monoclinic K6BrCl5 (space group C2/m) | r²SCAN+rVV10 shifted to the HSE06 gap | optical absorption edge at 1 μm⁻¹ (direct transitions only): 6.30 eV | calculated excess of the optical onset over the energy gap: 0.03 eV | optical absorption edge at 10 μm⁻¹ (direct transitions only): 7.12 eV | direct optical absorption coefficient α at λ = 589 nm: 0.00 per μm | photovoltaic efficiency limit of a 0.5 μm film from direct optical transitions: 0.0 %
NaAgZn2Br6 (space group C2/c) | r²SCAN+rVV10 shifted to the HSE06 gap | optical absorption edge at 1 μm⁻¹ (direct transitions only): 4.16 eV | calculated excess of the optical onset over the energy gap: 0.67 eV | optical absorption edge at 10 μm⁻¹ (direct transitions only): 4.86 eV | direct optical absorption coefficient α at λ = 589 nm: 0.00 per μm | photovoltaic efficiency limit of a 0.5 μm film from direct optical transitions: 0.1 %
AgTaF6 (space group P-31c) | r²SCAN shifted to the HSE06 gap | optical absorption edge at 1 μm⁻¹ (direct transitions only): 5.48 eV | calculated excess of the optical onset over the energy gap: 0.05 eV | optical absorption edge at 10 μm⁻¹ (direct transitions only): 5.60 eV | direct optical absorption coefficient α at λ = 589 nm: 0.00 per μm | photovoltaic efficiency limit of a 0.5 μm film from direct optical transitions: 0.0 %
BaNi3(CO3)4 (space group R32) | r²SCAN+U shifted to the HSE06 gap | optical absorption edge at 1 μm⁻¹ (direct transitions only): 5.02 eV | calculated excess of the optical onset over the energy gap: 0.12 eV | optical absorption edge at 10 μm⁻¹ (direct transitions only): 5.34 eV | direct optical absorption coefficient α at λ = 589 nm: 0.00 per μm | photovoltaic efficiency limit of a 0.5 μm film from direct optical transitions: 0.0 %
Dion–Jacobson layered perovskite CsLaNb2O7 | r²SCAN shifted to the HSE06 gap | optical absorption edge at 1 μm⁻¹ (direct transitions only): 4.31 eV | calculated excess of the optical onset over the energy gap: 1.24 eV | optical absorption edge at 10 μm⁻¹ (direct transitions only): 5.08 eV | direct optical absorption coefficient α at λ = 589 nm: 0.00 per μm | photovoltaic efficiency limit of a 0.5 μm film from direct optical transitions: 0.2 %
monoclinic Cu3O2F2 (space group P2_1/c) | r²SCAN shifted to the HSE06 gap | optical absorption edge at 1 μm⁻¹ (direct transitions only): 3.70 eV | calculated excess of the optical onset over the energy gap: 0.07 eV | optical absorption edge at 10 μm⁻¹ (direct transitions only): 3.86 eV | direct optical absorption coefficient α at λ = 589 nm: 0.00 per μm | photovoltaic efficiency limit of a 0.5 μm film from direct optical transitions: 0.5 %
trigonal PbMnVCl6 (space group P-31c) | r²SCAN+U+rVV10 shifted to the HSE06 gap | optical absorption edge at 1 μm⁻¹ (direct transitions only): 3.54 eV | calculated excess of the optical onset over the energy gap: 0.12 eV | optical absorption edge at 10 μm⁻¹ (direct transitions only): 3.85 eV | direct optical absorption coefficient α at λ = 589 nm: 0.00 per μm | photovoltaic efficiency limit of a 0.5 μm film from direct optical transitions: 1.1 %
trigonal CsLiPtCl6 (space group P312) | r²SCAN+rVV10 shifted to the HSE06 gap | optical absorption edge at 1 μm⁻¹ (direct transitions only): 3.54 eV | calculated excess of the optical onset over the energy gap: 0.01 eV | optical absorption edge at 10 μm⁻¹ (direct transitions only): 3.66 eV | direct optical absorption coefficient α at λ = 589 nm: 0.00 per μm | photovoltaic efficiency limit of a 0.5 μm film from direct optical transitions: 1.1 %
monoclinic C2H8CoMoN2O4 (space group P2_1/c) | r²SCAN+rVV10 shifted to the HSE06 gap | optical absorption edge at 1 μm⁻¹ (direct transitions only): 3.87 eV | calculated excess of the optical onset over the energy gap: 0.04 eV | optical absorption edge at 10 μm⁻¹ (direct transitions only): 4.82 eV | direct optical absorption coefficient α at λ = 589 nm: 0.00 per μm | photovoltaic efficiency limit of a 0.5 μm film from direct optical transitions: 0.1 %
trigonal Sr6N3Cl2F (space group P-3m1) | r²SCAN shifted to the HSE06 gap | optical absorption edge at 1 μm⁻¹ (direct transitions only): 2.94 eV | calculated excess of the optical onset over the energy gap: 0.18 eV | optical absorption edge at 10 μm⁻¹ (direct transitions only): 3.35 eV | direct optical absorption coefficient α at λ = 589 nm: 0.00 per μm | photovoltaic efficiency limit of a 0.5 μm film from direct optical transitions: 5.0 %
LiGe2VO6 (space group P21/c) | r²SCAN+U shifted to the HSE06 gap | optical absorption edge at 1 μm⁻¹ (direct transitions only): 3.43 eV | calculated excess of the optical onset over the energy gap: 0.11 eV | optical absorption edge at 10 μm⁻¹ (direct transitions only): 5.44 eV | direct optical absorption coefficient α at λ = 589 nm: 0.00 per μm | photovoltaic efficiency limit of a 0.5 μm film from direct optical transitions: 0.7 %
β-Tl2UO2(TeO3)2 | r²SCAN+rVV10 shifted to the HSE06 gap | optical absorption edge at 1 μm⁻¹ (direct transitions only): 3.40 eV | calculated excess of the optical onset over the energy gap: 0.11 eV | optical absorption edge at 10 μm⁻¹ (direct transitions only): 4.14 eV | direct optical absorption coefficient α at λ = 589 nm: 0.00 per μm | photovoltaic efficiency limit of a 0.5 μm film from direct optical transitions: 1.5 %
PtP2O7 (space group P21/c) | r²SCAN shifted to the HSE06 gap | optical absorption edge at 1 μm⁻¹ (direct transitions only): 3.71 eV | calculated excess of the optical onset over the energy gap: 0.36 eV | optical absorption edge at 10 μm⁻¹ (direct transitions only): 4.21 eV | direct optical absorption coefficient α at λ = 589 nm: 0.00 per μm | photovoltaic efficiency limit of a 0.5 μm film from direct optical transitions: 0.6 %
orthorhombic RbBBr4 (space group Cmcm) | r²SCAN+rVV10 shifted to the HSE06 gap | optical absorption edge at 1 μm⁻¹ (direct transitions only): 6.15 eV | calculated excess of the optical onset over the energy gap: 0.21 eV | optical absorption edge at 10 μm⁻¹ (direct transitions only): 6.60 eV | direct optical absorption coefficient α at λ = 589 nm: 0.00 per μm | photovoltaic efficiency limit of a 0.5 μm film from direct optical transitions: 0.0 %
Rb2ZrCl8 (space group C2/m) | r²SCAN+rVV10 shifted to the HSE06 gap | optical absorption edge at 1 μm⁻¹ (direct transitions only): 4.35 eV | calculated excess of the optical onset over the energy gap: 0.19 eV | optical absorption edge at 10 μm⁻¹ (direct transitions only): 4.51 eV | direct optical absorption coefficient α at λ = 589 nm: 0.00 per μm | photovoltaic efficiency limit of a 0.5 μm film from direct optical transitions: 0.0 %
monoclinic Nd3Tb(PO4)4 (space group Cm) | r²SCAN shifted to the HSE06 gap (remark: 4f levels left out) | optical absorption edge at 1 μm⁻¹ (direct transitions only): 7.54 eV | calculated excess of the optical onset over the energy gap: 0.11 eV | optical absorption edge at 10 μm⁻¹ (direct transitions only): 7.84 eV | direct optical absorption coefficient α at λ = 589 nm: 0.00 per μm | photovoltaic efficiency limit of a 0.5 μm film from direct optical transitions: 0.0 %
monoclinic Bi2FeSnO6 (space group P2_1/c) | r²SCAN+U shifted to the HSE06 gap | optical absorption edge at 1 μm⁻¹ (direct transitions only): 3.30 eV | calculated excess of the optical onset over the energy gap: 0.37 eV | optical absorption edge at 10 μm⁻¹ (direct transitions only): 3.97 eV | direct optical absorption coefficient α at λ = 589 nm: 0.00 per μm | photovoltaic efficiency limit of a 0.5 μm film from direct optical transitions: 2.1 %
trigonal LaSc(AsO4)2 (space group P-3m1) | r²SCAN shifted to the HSE06 gap | optical absorption edge at 1 μm⁻¹ (direct transitions only): 6.17 eV | calculated excess of the optical onset over the energy gap: 0.51 eV | optical absorption edge at 10 μm⁻¹ (direct transitions only): 6.32 eV | direct optical absorption coefficient α at λ = 589 nm: 0.00 per μm | photovoltaic efficiency limit of a 0.5 μm film from direct optical transitions: 0.0 %
monoclinic LiBa4W2N7 (space group P2/c) | r²SCAN shifted to the HSE06 gap | optical absorption edge at 1 μm⁻¹ (direct transitions only): 3.32 eV | calculated excess of the optical onset over the energy gap: 0.30 eV | optical absorption edge at 10 μm⁻¹ (direct transitions only): 3.56 eV | direct optical absorption coefficient α at λ = 589 nm: 0.00 per μm | photovoltaic efficiency limit of a 0.5 μm film from direct optical transitions: 2.1 %
orthorhombic AcI2Br (space group Cmcm) | r²SCAN+rVV10 shifted to the HSE06 gap | optical absorption edge at 1 μm⁻¹ (direct transitions only): 4.21 eV | calculated excess of the optical onset over the energy gap: 0.53 eV | optical absorption edge at 10 μm⁻¹ (direct transitions only): 4.71 eV | direct optical absorption coefficient α at λ = 589 nm: 0.00 per μm | photovoltaic efficiency limit of a 0.5 μm film from direct optical transitions: 0.0 %
monoclinic NaV2AsO8 (space group C2/m) | r²SCAN shifted to the HSE06 gap | optical absorption edge at 1 μm⁻¹ (direct transitions only): 4.34 eV | calculated excess of the optical onset over the energy gap: 0.35 eV | optical absorption edge at 10 μm⁻¹ (direct transitions only): 4.82 eV | direct optical absorption coefficient α at λ = 589 nm: 0.00 per μm | photovoltaic efficiency limit of a 0.5 μm film from direct optical transitions: 0.0 %
hexagonal La3FeAlS7 (space group P6_3) | r²SCAN shifted to the HSE06 gap | optical absorption edge at 1 μm⁻¹ (direct transitions only): 3.57 eV | calculated excess of the optical onset over the energy gap: 0.93 eV | optical absorption edge at 10 μm⁻¹ (direct transitions only): 3.77 eV | direct optical absorption coefficient α at λ = 589 nm: 0.00 per μm | photovoltaic efficiency limit of a 0.5 μm film from direct optical transitions: 1.7 %
tetragonal Pb(AsF6)2 (space group P-4m2) | r²SCAN shifted to the HSE06 gap with spin–orbit coupling | optical absorption edge at 1 μm⁻¹ (direct transitions only): 6.96 eV | calculated excess of the optical onset over the energy gap: 0.03 eV | optical absorption edge at 10 μm⁻¹ (direct transitions only): 7.01 eV | direct optical absorption coefficient α at λ = 589 nm: 0.00 per μm | photovoltaic efficiency limit of a 0.5 μm film from direct optical transitions: 0.0 %
orthorhombic Na3Yb2(BO3)3 (space group Amm2) | r²SCAN shifted to the HSE06 gap | optical absorption edge at 1 μm⁻¹ (direct transitions only): 4.09 eV | calculated excess of the optical onset over the energy gap: 0.09 eV | optical absorption edge at 10 μm⁻¹ (direct transitions only): 4.16 eV | direct optical absorption coefficient α at λ = 589 nm: 0.00 per μm | photovoltaic efficiency limit of a 0.5 μm film from direct optical transitions: 0.0 %